When CaZr2Co2 (space group I4/mmm, No. 139) is calculated with r2SCAN, the unit cell volume (Z = 2) is 197.8 Å³.

We ran r2SCAN on LiRh3 (space group Imm2, No. 44) and found that its unit cell volume is 105.9 Å³ and its number of formula units Z is 2.

When Pb4La2O7 (space group C2/m, No. 12) is calculated with r2SCAN, the unit cell volume is 1066 Å³ and the number of formula units Z is 4.

When ZnAl4As4Se (space group R3m, No. 160) is calculated with r²SCAN+rVV10, the unit cell volume (hexagonal axes, Z = 3) is 680.1 Å³ and the volume per atom is 22.67 Å³.

We ran r²SCAN+rVV10 on Rb3Bi2ScSe6 (space group C2/m) and found that its unit cell volume (Z = 2) is 723.6 Å³.

We ran vdW-DF3-opt2 on ZrTe (zirconium monotelluride) (space group P4/nmm, No. 129) and found that its unit cell volume (Z = 2) is 98.93 Å³ and its volume per atom is 24.73 Å³.

When Cd3Zn4SSe6 (space group Cm, No. 8) is calculated with Stillinger-Weber (force field), the unit cell volume is 681.6 Å³ and the number of atoms in the cell is 28.

When NbWAlC (space group P6_3mc, No. 186) is calculated with PET-OMAD-S (machine-learned potential), the unit cell volume is 109.6 Å³ and the number of formula units Z is 2.

We ran r²SCAN+rVV10 on K3AgPu2S6 (space group C2/m) and found that its unit cell volume is 607.2 Å³, its number of atoms in the cell is 24 and its volume per atom is 25.30 Å³.

We ran LDA on Li5AuCu4 (space group Cmmm, No. 65) and found that its unit cell volume (20 atoms) is 246.1 Å³ and its volume per atom is 12.31 Å³.

We ran r2SCAN on NbF (space group P31) and found that its unit cell volume is 373.4 Å³ and its number of atoms in the cell is 24.

When LiCaRhSn (space group F-43m, No. 216) is calculated with PBEsol, the unit cell volume (16 atoms) is 291.7 Å³.

We ran CHGNet 0.3.0 (machine-learned potential) on Mg2Ge3ZnS6 (space group P2/m) and found that its unit cell volume (12 atoms) is 227.3 Å³.

When Ca24Sn3XeO32 (space group P4/mmm, No. 123) is calculated with r²SCANh, the unit cell volume (Z = 1) is 870.6 Å³.

We ran r2SCAN on LiNi3Ga4 (space group Im-3m) and found that its unit cell volume is 194.2 Å³ and its number of formula units Z is 2.

We ran PET-OMat-S (machine-learned potential) on TiTaWCo (space group F-43m, No. 216) and found that its unit cell volume (Z = 4) is 243.2 Å³ and its volume per atom is 15.20 Å³.